{"formula": "rhombohedral C₃GeSi₆", "sg": "R3m", "xc": "DFT (PBE)", "unit cell volume (hexagonal axes) [Å³]": 431.7, "number of formula units Z": 3}